First-principles data

Formula; Symmetry; Method; Result
tetragonal MnRh2ZnSb; P4/nmm; r2SCAN; cell volume V (10 atoms) 164.2 Å³
tetragonal YNiCuSi2; I-4m2; r2SCAN; "conventional cell volume 151.6 Å³; number of formula units Z 2; volume per atom 15.16 Å³"
orthorhombic ordered Mg0.75Zn0.25Se0.5S0.5; Cmmm; PBEsol; volume of the unit cell (16 atoms) 295.7 Å³
trigonal AgGaO2; P3m1; MACE-MPA-0 (machine-learned potential); "unit cell volume 55.41 Å³; number of atoms in the cell 4"
Sr6Nb7O21; R-3; r2SCAN; "volume of the unit cell (hexagonal axes) 1360 Å³; number of formula units Z 3; volume per atom 13.33 Å³"
tetragonal TaTiHf4Si4; P4/m; HSE06; volume of the conventional unit cell (10 atoms) 171.3 Å³
tetragonal ordered Mo0.5W1.5Nb; P4/mmm; r2SCAN; "unit-cell volume 98.74 Å³; number of atoms in the cell 6"
KNaTaNbO6; R3m; PBE; unit cell volume (hexagonal axes, 30 atoms) 387.5 Å³
CsLaS2; R-3m; r2SCAN; "conventional cell volume (hexagonal axes, Z = 3) 394.5 Å³; volume per atom 32.88 Å³"
tetragonal AcAgOS; P4/nmm; HSE06; unit cell volume (8 atoms) 160.5 Å³
monoclinic CuAl2Se3Br; Cm; r2SCAN+rVV10; "unit-cell volume 336.0 Å³; number of formula units Z 2"
tetragonal Mg3Cu4In; I4/mmm; PET-OMat-S (machine-learned potential); "cell volume 251.8 Å³; number of formula units Z 2"
monoclinic Bi7SbS12; Pm; r2SCAN+D3(BJ); "volume of the conventional unit cell (20 atoms) 498.9 Å³; volume per atom 24.95 Å³"
YTl2BiSeS3; Pm; PET-OMAD-S (machine-learned potential); "unit-cell volume 210.6 Å³; number of formula units Z 1"
tetragonal BaSrZr2O3N2; P4/nmm; r2SCAN; "unit cell volume (18 atoms) 287.1 Å³; volume per atom 15.95 Å³"
cubic SrCa3Te4; Pm-3m; PBEsol; "unit cell volume 259.7 Å³; number of formula units Z 1"